Simulation summary

Tc₂PaSb (space group Fm-3m, no. 225) was studied in r2SCAN meta-GGA, where its unit cell volume equals 299.5 Å³ and its number of atoms in the cell equals 16.
Within optB88-vdW, Ti₂CaSrO₆ (space group Fm-3m, no. 225) is found to have a unit cell volume of 474.1 Å³ and a number of formula units Z of 4.
Within PET-OMat-S (machine-learned potential), SnSi3 (space group Cm) is found to have a unit cell volume of 191.4 Å³ and a number of atoms in the cell of 8.
Mg₂C₃ (space group C2/m, no. 12) was studied in r2SCAN meta-GGA, where its unit cell volume equals 108.4 Å³ and its number of formula units Z equals 2.
Within r²SCAN+U, WAs₂O₇ (space group P1, no. 1) is found to have a unit cell volume of 302.0 Å³, a number of formula units Z of 2 and a volume per atom of 15.10 Å³.
Within GFN1-xTB (tight binding), fcc Ir is found to have a unit cell volume of 61.06 Å³ and a number of atoms in the cell of 4.
Pb3S2Se (space group P-3m1) was studied in WC, where its unit cell volume (12 atoms) equals 324.0 Å³.
Within DFT (PBEsol), Co₃Fe₁₃ (space group P4/mmm, no. 123) is found to have a unit cell volume (16 atoms) of 175.5 Å³.
SnPbCdSe₂Te (space group Imm2, no. 44) was studied in HSE06 hybrid DFT, where its unit cell volume (Z = 2) equals 340.7 Å³.
Cu₃Ag (space group R-3m, no. 166) was studied in PET-OMat-S (machine-learned potential), where its unit cell volume (hexagonal axes, 24 atoms) equals 323.5 Å³.
Pt₄Mg₅Ge (space group P4/mmm, no. 123) was studied in r2SCAN meta-GGA, where its unit cell volume (Z = 1) equals 160.4 Å³.
Co₆La₁₂Li (space group Im-3, no. 204) was studied in r2SCAN meta-GGA, where its unit cell volume equals 1076 Å³ and its number of formula units Z equals 2.